tetragonal SrPbCl4 (space group I4_1/amd); r²SCAN+rVV10; mean Bader effective charge QB of Sr 1.65 e; mean Bader effective charge QB of Pb 1.39 e; mean Bader effective charge QB of Cl -0.76 e
orthorhombic Sr4MgGa3 (space group Pmm2); r²SCAN; mean Bader effective charge QB of Sr 1.26 e; mean Bader effective charge QB of Mg -0.18 e; mean Bader effective charge QB of Ga -1.61 e
monoclinic KAuI4 (space group P2_1/c); r²SCAN+rVV10; mean Bader effective charge QB of K 0.84 e; mean Bader effective charge QB of Au 0.13 e; mean Bader effective charge QB of I -0.24 e
TmMn2 (space group P63/mmc); r²SCAN; mean Bader effective charge QB of Tm 1.29 e; mean Bader effective charge QB of Mn -0.64 e
monoclinic SrPu4S8 (space group C2/m); r²SCAN+rVV10; mean Bader effective charge QB of Sr 1.58 e; mean Bader effective charge QB of Pu 1.91 e; mean Bader effective charge QB of S -1.15 e
triclinic Rb2SnS3 (space group P-1); r²SCAN+rVV10; mean Bader effective charge QB of Rb 0.83 e; mean Bader effective charge QB of Sn 1.55 e; mean Bader effective charge QB of S -1.07 e
monoclinic NaFeP2O7 (space group P2_1/c); r²SCAN+U; mean Bader effective charge QB of Na 0.91 e; mean Bader effective charge QB of Fe 2.08 e; mean Bader effective charge QB of P 3.88 e; mean Bader effective charge QB of O -1.54 e
tetragonal CeIrIn5 (space group P4/mmm); r²SCAN; mean Bader effective charge QB of Ce 1.23 e; mean Bader effective charge QB of Ir -1.37 e; mean Bader effective charge QB of In 0.03 e
monoclinic Nb3V2W2 (space group C2/m); r²SCAN; mean Bader effective charge QB of Nb 0.24 e; mean Bader effective charge QB of V 0.40 e; mean Bader effective charge QB of W -0.76 e
rhombohedral CsNaSr2Cl6 (space group R3); r²SCAN+rVV10; mean Bader effective charge QB of Cs 0.87 e; mean Bader effective charge QB of Na 0.90 e; mean Bader effective charge QB of Sr 1.63 e; mean Bader effective charge QB of Cl -0.84 e
tetragonal MgAg4Zn3 (space group P4/mmm); r²SCAN; mean Bader effective charge QB of Mg 1.59 e; mean Bader effective charge QB of Ag -0.56 e; mean Bader effective charge QB of Zn 0.22 e
monoclinic Ca8Rh2Cu (space group Cm); r²SCAN; mean Bader effective charge QB of Ca 1.10 e; mean Bader effective charge QB of Rh -3.29 e; mean Bader effective charge QB of Cu -2.21 e
MgVF6 (space group C2); r²SCAN+U; mean Bader effective charge QB of Mg 1.81 e; mean Bader effective charge QB of V 2.47 e; mean Bader effective charge QB of F -0.71 e
SrCa5Ag6 (space group P2/m); r²SCAN; mean Bader effective charge QB of Sr 1.27 e; mean Bader effective charge QB of Ca 1.34 e; mean Bader effective charge QB of Ag -1.33 e
Sr3Pt7Sn2 (space group R-3m); r²SCAN; mean Bader effective charge QB of Sr 1.40 e; mean Bader effective charge QB of Pt -0.79 e; mean Bader effective charge QB of Sn 0.66 e
monoclinic Ba2Sr (space group Cm); r²SCAN; mean Bader effective charge QB of Ba 0.20 e; mean Bader effective charge QB of Sr -0.29 e